1. sodium sulphate [I-42d]: PBE density 2.30 g/cm³, energy above competing phases 19 meV/atom, cohesive energy 4.31 eV/atom; vs measured: Na2SO4 (Fddd): cohesive energy = 687.7 kcal/mol (standard atomization enthalpy); Na2SO4 (thenardite, Fddd): density = 2.7 g/cm³
2. NaVO2(OH)2 [Pnma]: DD-r2SCANH excess of the least direct gap over the band gap by DD-r2SCANH 0.00 eV
3. Sr3BiF4 [P4/mmm]: r²SCAN calculated band gap 0.0 eV
4. La2RuI [R-3m]: r2SCAN+rVV10 highest plasma frequency of any direction 3.51 eV, ratio of the middle to the lowest plasma frequency 1.8
5. Si2P2O [Cmc21]: PET-OMAD-S (machine-learned potential) volume 18 Å³/atom
6. RbBa2Nb3O10 [P4/mmm]: HSE06 calculated least direct gap 3.23 eV
7. AgRh [P4/mmm]: rSCAN density of states within about 0.4 eV of the Fermi level 1.009 states/eV per atom, spin polarisation near the Fermi level -48.27 %, largest spin moment on one atom 0.864 μB
8. PtTe [R-3m]: PBEsol phonon-limited resistivity at 300 K 26 μΩ cm